Calculated properties

With vdW-DF-C09, we obtain for BaSrF2Cl2 (R-3m) a volume of the unit cell (hexagonal axes) of 430.0 Å³ and a number of formula units Z of 3.
Calculations on Na2GaAlO4 (I-4) with LDA yield a unit-cell volume of 193.7 Å³ and a number of formula units Z of 2.
Calculations on GaAl3PN3 (Pm) with r²SCAN yield a unit-cell volume of 100.7 Å³ and a number of formula units Z of 1.
Calculations on Ir2AgZn3 (Cmmm) with LDA yield a unit cell volume (Z = 2) of 161.3 Å³.